Calculated properties

Within DFT (r2SCAN), monoclinic La2PdGa (P21/m) (no spin) is found to have a density of 7.04 g/cc, an energy of cohesion of 4.42 eV atom⁻¹ and a D(EF) of 0.773 per eV per atom.